First-principles data

When Ho2Ni2Pb (space group Cmmm) is calculated with r2SCAN, the ω_p (E ∥ a) is 5.3 eV, the plasma energy ħω_p in the b direction is 2.6 eV and the plasma energy along the c axis is 5.6 eV.

When the (110) surface plane of Zr3In2Al (space group P4/mmm) (8.7 Å thick layer) is calculated with r2SCAN, the N(E) within ~0.2 eV of E_F is 0.939 states/eV per atom.